Simulation summary

r2SCAN with HSE06 band edges gives a nitrogen substitutional on oxygen (NO) in ordered Mg₀.₈Zn₀.₂O (C2/m) (4i position, fractional coordinates 0.4, 0, 0.1) a ZPL energy for electron capture by the 0 charge state of 3.26 eV, a Franck–Condon relaxation energy on electron trapping by the 0 charge state of 1.10 eV, a mean phonon energy ħω for electron capture at q = 0 of 67 meV, a lower limit of the Huang-Rhys parameter for electron capture at q = 0 of 16.3 and a free-to-bound emission peak (radiative electron capture, initial q = 0) of 2.16 eV.
r2SCAN with HSE06 band edges predicts that O vacancy in LiTaO2 (P63/mmc) has a zero-phonon transition energy for hole capture by the q = -1 defect of 1.98 eV, a reorganization energy for hole capture by the q = -1 defect of 0.39 eV, an avg. phonon energy (h⁺ capture at q = -1) of 64 meV, a lower limit of the Huang-Rhys parameter for hole capture at q = -1 of 6.1, a classical hole capture barrier (q = -1) of 1.61 eV and an Eem (radiative h⁺ capture, initial charge -1) of 1.59 eV.
r2SCAN with HSE06 band edges predicts that an arsenic substitutional on silicon (AsSi) in X1-La₂SiO₅ has a zero-phonon transition energy for hole capture by the q = -3 defect of 4.36 eV, a reorganization energy for hole capture by the q = -3 defect of 0.92 eV, an avg. phonon energy (h⁺ capture at q = -3) of 57 meV, a lower limit of the Huang-Rhys parameter for hole capture at q = -3 of 16.3, a classical hole capture barrier (q = -3) of 3.21 eV and an Eem (radiative h⁺ capture, initial charge -3) of 3.44 eV.
r2SCAN with HSE06 band edges gives an oxygen substitutional on arsenic (OAs) in Zn₂Ge₂As₃P (C2) (site at 0 0.74 0, multiplicity 2, Wyckoff letter a) (remark: further charges may be stable) a ZPL energy for electron capture by the +1 charge state of 0.72 eV, a Franck–Condon relaxation energy on electron trapping by the +1 charge state of 0.66 eV, a mean phonon energy ħω for electron capture at q = +1 of 10 meV, a lower limit of the Huang-Rhys parameter for electron capture at q = +1 of 67.2 and a classical barrier height Eb for radiationless electron capture at defect charge +1 of 0.00 eV.
r2SCAN with HSE06 band edges predicts that a native sulfur interstitial (Sᵢ) in Al₂CS (I4̄2d) has a zero-phonon transition energy for hole capture by the q = 0 defect of 1.50 eV and a reorganization energy for hole capture by the q = 0 defect of 1.32 eV.
r2SCAN with HSE06 band edges predicts that an oxygen monovacancy (VO) in β-Bi₂Ti₄O₁₁ (4i position, fractional coordinates 0.06, 0, 0.67) (remark: further charges may be stable; By its imaginary polar vibration the perfect crystal would distort at 0 K, and these numbers are for the undistorted form) has a zero-phonon transition energy for hole capture by the q = 0 defect of 2.66 eV, a reorganization energy for hole capture by the q = 0 defect of 1.06 eV, an avg. phonon energy (h⁺ capture at q = 0) of 39 meV, a classical hole capture barrier (q = 0) of 0.60 eV, an Eem (radiative h⁺ capture, initial charge 0) of 1.59 eV and a full width at half maximum of the emission band at 300 K for hole capture at charge 0 of 0.60 eV.
r2SCAN+rVV10 with HSE06 band edges gives a magnesium substitutional on indium (MgIn) in InAsSe₃ (C2/m) (remark: further charges may be stable) a ZPL energy for electron capture by the 0 charge state of 0.58 eV, a Franck–Condon relaxation energy on electron trapping by the 0 charge state of 0.47 eV, a mean phonon energy ħω for electron capture at q = 0 of 20 meV, a lower limit of the Huang-Rhys parameter for electron capture at q = 0 of 23.7 and a classical barrier height Eb for radiationless electron capture at defect charge 0 of 0.01 eV.
r2SCAN with HSE06 band edges gives an oxygen monovacancy (VO) in reidite (ZrSiO₄) a zero-phonon transition energy for hole capture by the q = 0 defect of 3.49 eV, a reorganization energy for hole capture by the q = 0 defect of 1.60 eV, an avg. phonon energy (h⁺ capture at q = 0) of 58 meV, a classical hole capture barrier (q = 0) of 0.56 eV, an Eem (radiative h⁺ capture, initial charge 0) of 1.89 eV and a full width at half maximum of the emission band at 300 K for hole capture at charge 0 of 0.80 eV.
r2SCAN+rVV10 with HSE06 band edges predicts that As vacancy in MgGa2SnAs4 (I-42m) has a zero-phonon transition energy for hole capture by the q = 0 defect of 0.86 eV, a reorganization energy for hole capture by the q = 0 defect of 0.49 eV, an avg. phonon energy (h⁺ capture at q = 0) of 14 meV, a lower limit of the Huang-Rhys parameter for hole capture at q = 0 of 34.8 and a classical hole capture barrier (q = 0) of 0.07 eV.
r2SCAN with HSE06 band edges predicts that interstitial Ge in CaGeO3 (I41/a) (remark: further charges may be stable) has a ZPL energy for electron capture by the +3 charge state of 2.62 eV, a Franck–Condon relaxation energy on electron trapping by the +3 charge state of 1.32 eV, a mean phonon energy ħω for electron capture at q = +3 of 48 meV, a lower limit of the Huang-Rhys parameter for electron capture at q = +3 of 27.5, a classical barrier height Eb for radiationless electron capture at defect charge +3 of 0.32 eV and a free-to-bound emission peak (radiative electron capture, initial q = +3) of 1.29 eV.
r2SCAN with HSE06 band edges predicts that a cobalt substitutional on copper (CoCu) in SrCu₂GeSe₄ (Ama2) (remark: further charges may be stable) has a ZPL energy for electron capture by the +1 charge state of 0.95 eV, a Franck–Condon relaxation energy on electron trapping by the +1 charge state of 0.23 eV, a mean phonon energy ħω for electron capture at q = +1 of 20 meV, a lower limit of the Huang-Rhys parameter for electron capture at q = +1 of 11.5, a classical barrier height Eb for radiationless electron capture at defect charge +1 of 0.57 eV and a free-to-bound emission peak (radiative electron capture, initial q = +1) of 0.72 eV.
HSE06 gives a bismuth substitutional on sulfur (BiS) in molybdenite (MoS₂) (P6₃/mmc) a ZPL energy for electron capture by the 0 charge state of 1.21 eV, a Franck–Condon relaxation energy on electron trapping by the 0 charge state of 0.09 eV, a mean phonon energy ħω for electron capture at q = 0 of 25 meV, a lower limit of the Huang-Rhys parameter for electron capture at q = 0 of 3.5, a classical barrier height Eb for radiationless electron capture at defect charge 0 of 3.52 eV and a free-to-bound emission peak (radiative electron capture, initial q = 0) of 1.12 eV.
r2SCAN with HSE06 band edges gives a carbon substitutional on oxygen (CO) in beta-B₂O₃ (Wyck. 8b, frac. coords. 0.21 0.13 0.35) (remark: further charges may be stable) a zero-phonon transition energy for hole capture by the q = -2 defect of 6.80 eV, a reorganization energy for hole capture by the q = -2 defect of 1.22 eV, an avg. phonon energy (h⁺ capture at q = -2) of 141 meV, a lower limit of the Huang-Rhys parameter for hole capture at q = -2 of 8.6, a classical hole capture barrier (q = -2) of 6.38 eV and an Eem (radiative h⁺ capture, initial charge -2) of 5.58 eV.
HSE06 predicts that a chromium interstitial defect (Crᵢ) in alpha-Si₃N₄ (remark: further charges may be stable) has a ZPL energy for electron capture by the +2 charge state of 4.13 eV, a Franck–Condon relaxation energy on electron trapping by the +2 charge state of 1.07 eV, a mean phonon energy ħω for electron capture at q = +2 of 67 meV, a lower limit of the Huang-Rhys parameter for electron capture at q = +2 of 16.0, a classical barrier height Eb for radiationless electron capture at defect charge +2 of 2.17 eV and a free-to-bound emission peak (radiative electron capture, initial q = +2) of 3.05 eV.
r2SCAN+rVV10 with HSE06 band edges gives an iron substitutional on magnesium (FeMg) in Sr₂MgBiSb (Cmc2₁) a ZPL energy for electron capture by the +1 charge state of 0.93 eV, a Franck–Condon relaxation energy on electron trapping by the +1 charge state of 0.23 eV, a mean phonon energy ħω for electron capture at q = +1 of 16 meV, a lower limit of the Huang-Rhys parameter for electron capture at q = +1 of 14.7, a classical barrier height Eb for radiationless electron capture at defect charge +1 of 0.52 eV and a free-to-bound emission peak (radiative electron capture, initial q = +1) of 0.70 eV.
r2SCAN with HSE06 band edges gives As on N's site in wurtzite AlN (P63mc) a ZPL energy for electron capture by the +1 charge state of 4.15 eV, a Franck–Condon relaxation energy on electron trapping by the +1 charge state of 0.63 eV, a mean phonon energy ħω for electron capture at q = +1 of 75 meV, a lower limit of the Huang-Rhys parameter for electron capture at q = +1 of 8.4, a classical barrier height Eb for radiationless electron capture at defect charge +1 of 4.92 eV and a free-to-bound emission peak (radiative electron capture, initial q = +1) of 3.52 eV.
r2SCAN with HSE06 band edges gives an arsenic monovacancy (VAs) in CuPt-ordered Ga₀.₅Al₀.₅As (R3m) (site at 0 0 0.62, multiplicity 3, Wyckoff letter a) (remark: further charges may be stable) a ZPL energy for electron capture by the +1 charge state of 0.90 eV, a Franck–Condon relaxation energy on electron trapping by the +1 charge state of 0.46 eV, a mean phonon energy ħω for electron capture at q = +1 of 14 meV, a lower limit of the Huang-Rhys parameter for electron capture at q = +1 of 33.0, a classical barrier height Eb for radiationless electron capture at defect charge +1 of 0.10 eV and a free-to-bound emission peak (radiative electron capture, initial q = +1) of 0.43 eV.
r2SCAN with HSE06 band edges gives a hafnium monovacancy (VHf) in Hf₃GeO₈ (I4̄2m) (site at 0 0 0, multiplicity 2, Wyckoff letter a) (remark: further charges may be stable) a ZPL energy for electron capture by the -3 charge state of 4.85 eV, a Franck–Condon relaxation energy on electron trapping by the -3 charge state of 1.51 eV, a mean phonon energy ħω for electron capture at q = -3 of 51 meV, a lower limit of the Huang-Rhys parameter for electron capture at q = -3 of 29.7, a classical barrier height Eb for radiationless electron capture at defect charge -3 of 1.85 eV and a free-to-bound emission peak (radiative electron capture, initial q = -3) of 3.34 eV.
r2SCAN with HSE06 band edges gives an aluminum monovacancy (VAl) in Al₄C₂SeS (I4̄) a ZPL energy for electron capture by the +2 charge state of 1.38 eV, a Franck–Condon relaxation energy on electron trapping by the +2 charge state of 0.48 eV, a mean phonon energy ħω for electron capture at q = +2 of 46 meV, a lower limit of the Huang-Rhys parameter for electron capture at q = +2 of 10.4, a classical barrier height Eb for radiationless electron capture at defect charge +2 of 0.43 eV and a free-to-bound emission peak (radiative electron capture, initial q = +2) of 0.90 eV.
r2SCAN+rVV10 with HSE06 band edges gives an arsenic substitutional on selenium (AsSe) in La₄N₂Se₃ (C2/c) (8f (0.12, 0.13, 0.54)) a ZPL energy for electron capture by the 0 charge state of 1.42 eV, a Franck–Condon relaxation energy on electron trapping by the 0 charge state of 0.46 eV, a mean phonon energy ħω for electron capture at q = 0 of 30 meV, a lower limit of the Huang-Rhys parameter for electron capture at q = 0 of 15.2, a classical barrier height Eb for radiationless electron capture at defect charge 0 of 0.51 eV and a free-to-bound emission peak (radiative electron capture, initial q = 0) of 0.97 eV.
DD-RSH-CAM gives an oxygen monovacancy (VO) in HfO₂ (Pca2₁) (site at 0.13 0.43 0.36, multiplicity 4, Wyckoff letter a) a zero-phonon transition energy for hole capture by the q = +1 defect of 4.36 eV, a reorganization energy for hole capture by the q = +1 defect of 1.12 eV, an avg. phonon energy (h⁺ capture at q = +1) of 51 meV, a lower limit of the Huang-Rhys parameter for hole capture at q = +1 of 21.9, a classical hole capture barrier (q = +1) of 2.35 eV and an Eem (radiative h⁺ capture, initial charge +1) of 3.24 eV.
r2SCAN with HSE06 band edges predicts that a nitrogen substitutional on oxygen (NO) in Te₂O₅ (P2₁) (site at 0.03 0.65 0.1, multiplicity 2, Wyckoff letter a) has a zero-phonon transition energy for hole capture by the q = -1 defect of 1.63 eV and a classical hole capture barrier (q = -1) of 0.09 eV.
r2SCAN with HSE06 band edges predicts that an oxygen monovacancy (VO) in Na₂Te₂O₅ (C2/c) (8f (0.25, 0.25, 0.37)) (remark: further charges may be stable) has a ZPL energy for electron capture by the +2 charge state of 2.17 eV and a classical barrier height Eb for radiationless electron capture at defect charge +2 of 0.04 eV.
r2SCAN+rVV10 with HSE06 band edges gives an arsenic monovacancy (VAs) in Cd₂GeSiAs₄ (I4̄) a ZPL energy for electron capture by the +1 charge state of 0.59 eV and a Franck–Condon relaxation energy on electron trapping by the +1 charge state of 0.41 eV.